Calculated properties

Compound & Space group & Theory & Result \\
\hline
lithium chromium oxide Li4CrO4 & Cmcm, no. 63 & r2SCAN+U & magnetisation 0.27 T \\
TiNb2Te4Se2 & R3m, no. 160 & r2SCAN+rVV10 & magnetisation 0.083 T; spin polarisation at Fermi level -41 % \\
FeAsSe & P2/m, no. 10 & r²SCAN & magnetisation 0.002 T; spin polarisation at Fermi level -19 % \\
CuIr5S8 & F-43m & r²SCAN & magnetisation 0.097 T; spin polarisation at Fermi level 94 % \\
HfRhPt6 & P4/mmm & r²SCAN & magnetisation 0.18 T; spin polarisation at Fermi level -32 % \\
cesium protactinium sulfide Cs2Pa2S5 & Cmce, no. 64 & r2SCAN+rVV10 & magnetisation 0.095 T \\
Y-Fe-Al compound Y3Fe7Al2 & R-3m, no. 166 & r²SCAN & magnetisation 0.79 T; spin polarisation at Fermi level -32 % \\
manganese palladium telluride MnPdTe3 & Pm, no. 6 & r2SCAN+rVV10 & magnetisation 0.31 T; spin polarisation at Fermi level 33 % \\
sodium chromium titanium telluride Na2CrTi2Te6 & P-1, no. 2 & r2SCAN+rVV10 & magnetisation 0.15 T; spin polarisation at Fermi level 73 % \\
calcium manganese nitride Ca11Mn2N10 & Cm, no. 8 & r²SCAN & magnetisation 0.058 T \\
chromium iron arsenide CrFeAs2 & Pnnm, no. 58 & r²SCAN & magnetisation 1.01 T; spin polarisation at Fermi level -54 % \\
Ni(BrO4)2·6H2O & P-3, no. 147 & r2SCAN+rVV10 & magnetisation 0.090 T \\